First-principles data

HSE06 hybrid DFT run on Zn5SeS4 (No. 119), substitutional praseodymium impurity at the zinc site, at (0, 0, 0.4) on a 4e lattice site (remark: 4f levels left out) finished: transition level ε(+/0) measured from the VBM = 3.01 eV, transition level ε(+/0) measured down from the CBM = 0.03 eV
r2SCAN meta-GGA run on Zr2Fe12As7 (No. 6) finished: plasma energy ħω_p = 1.24 eV, RMS Fermi velocity = 1.44 ×10⁵ m/s, resistivity–mean free path product (ρλ) = 49.2 ×10⁻¹⁶ Ω m², minimum plasma energy ħω_p = 1.10 eV, maximum Drude plasma frequency = 1.34 eV, electrical resistivity times electron mean free path (ρ·λ) for transport along the best axis = 39.9 ×10⁻¹⁶ Ω m²
r²SCAN+rVV10 run on MgP4Te (No. 7) finished: volumetric mass density = 3.03 g/cm3, decomposition energy (negative if stable) = 38 meV/atom, cohesive energy E_c = 3.39 eV/atom
r2SCAN meta-GGA run on FeNiP6(0 0 1) surface (No. 12), P termination above 2 P and, on the other side, 2 P termination above Ni2P2 finished: mean surface energy γ = 1.55 J m-2, average of the principal surface stresses (mean of both faces, tension positive) = -0.5 N/m
r²SCAN+rVV10 run on C6H3Li2N3O7 (No. 4) finished: modulus of rigidity (G) = 7.5 GPa, Young's modulus E = 20.0 GPa, Poisson's coefficient ν = 0.33, volumetric mass density = 1.89 g/cm3, bulk modulus = 19.7 GPa, universal anisotropy index (5G_V/G_R + K_V/K_R − 6) = 2.6
r²SCAN+rVV10 run on LiAlTe2 (No. 122) finished: E above hull = 0.0 meV/atom, cohesive energy E_c = 3.42 eV/atom, volumetric mass density = 4.05 g/cm3, formation energy with SOC = -0.818 eV/atom
MACE-MPA-0 (machine-learned potential) run on LaIrH6 (No. 166), -1.2% (11-20) biaxial strain finished: E_strained − E_unstrained = 1.224 meV/atom, mean in-plane stress σ_∥ (positive = tensile) = -1.733 GPa
r²SCAN+rVV10 run on Cs3LaI6 (No. 84) finished: conduction-band density-of-states effective mass = 31 mₑ, effective density of states at the conduction band edge at 300 K = 4.3e+21 per cm³, energy separation to the next conduction band = 0.00 eV, valence-band hole effective mass = 10 mₑ, effective hole mass for density of states calculations = 11 mₑ, 300 K effective density of valence-band states N_V = 9.5e+20 per cm³
HSE06 hybrid DFT run on 3C-SiC (No. 216), substitutional phosphorus impurity at the carbon site (remark: further charges may be stable) finished: transition level ε(+/0) measured down from the CBM = 0.04 eV [measured: SiC (phase not stated): defect level below the conduction band = 60 meV (for P, donor, hexagonal site)]
r2SCAN meta-GGA run on Sr2DyCu2GaO7 (No. 46) finished: m_h* (∥ b) = 0.32 mₑ, hole effective mass along c = 0.49 mₑ
r2SCAN meta-GGA run on Ba2SrRe2N6 (C2/m) finished: E above hull = 0.0 meV/atom, cohesive energy E_c = 5.37 eV/atom, volumetric mass density = 6.35 g/cm3, formation energy with SOC = -0.837 eV/atom
HSE06 hybrid DFT run on VWMoRu (No. 216) (remark: doubtful: it includes the strain energy of another functional's geometry) finished: E_form = -0.11 eV/atom
r2SCAN meta-GGA run on ZrCo2B2 (No. 139) finished: modulus of rigidity (G) = 172 GPa, Young's modulus E = 417 GPa
HSE06 hybrid DFT run on CdZnTe2 (No. 122) finished: magnetization M = 0.00 μB/atom
r2SCAN meta-GGA run on La2CuSiN (No. 11) finished: E_form = -0.92 eV/atom
HSE06 hybrid DFT run on RbEr(SO4)2 (No. 147) (remark: 4f levels left out) finished: calculated min. direct gap = 7.68 eV